Task: estimate the PBEsol result for B19 MoIr.
Answer: volume of the conventional unit cell (Z = 2) 58.09 Å³ and volume per atom 14.52 Å³